Calculated properties

| compound | space group | theory | remark | result |
|---|---|---|---|---|
| Sr3NiN2O | P4/mmm, tetragonal | CHGNet 0.3.0 (machine-learned potential) | - | unit cell volume 128.3 Å³; number of formula units Z 1; volume per atom 18.33 Å³ |
| YRu4P12 | Im-3 | r2SCAN+rVV10 | - | unit cell volume (Z = 2) 518.8 Å³ |
| HfSnGe2O8 | P2/m | PET-OMat-S (machine-learned potential) | - | unit cell volume (Z = 1) 134.5 Å³ |
| B7N6P | I-4m2 | PET-OMAD-S (machine-learned potential) | - | unit cell volume 182.6 Å³; number of formula units Z 2; volume per atom 6.521 Å³ |
| face-centered cubic Ti | - | GGA-PBE | - | unit cell volume 69.63 Å³; number of atoms in the cell 4 |
| MgVI4 | P2/m, monoclinic | r2SCAN+D3(BJ) | - | unit cell volume 199.2 Å³; number of atoms in the cell 6 |
| Mg2Ni2Ta2O9 | Pbcn | r2SCAN+U | - | unit cell volume (60 atoms) 644.4 Å³ |
| TaO2Cl | P4/mmm, tetragonal | GGA-PBEsol | - | unit cell volume 72.94 Å³; number of formula units Z 1 |
| Ru2TiGe | Fm-3m, cubic | r2SCAN-L | - | unit cell volume (16 atoms) 223.2 Å³ |
| bixbyite Tm2O3 | - | HSE | - | unit cell volume 1122 Å³; number of formula units Z 16 |
| Sr2FeNbO6 | Fm-3m, cubic | PET-OMat-S (machine-learned potential) | not the ground state | unit cell volume 502.4 Å³; number of formula units Z 4 |
| gamma-CuBr | F-43m | r2SCAN+rVV10 | - | unit cell volume (Z = 4) 177.2 Å³; volume per atom 22.15 Å³ |
| SrZnPt2Sn | I-4m2, tetragonal | optB88-vdW | - | unit cell volume (Z = 2) 219.4 Å³ |
| Cs2NaFeBr6 | Fm-3m, cubic | GGA-PBEsol | not the ground state | unit cell volume 1267 Å³; number of formula units Z 4 |
| inverse spinel Mg2SnO4 | Imma, orthorhombic | GGA-PBE | - | unit cell volume (Z = 4) 334.7 Å³ |
| V4GaGeC2 | P-6m2, hexagonal | r²SCAN | - | unit cell volume (Z = 1) 94.04 Å³ |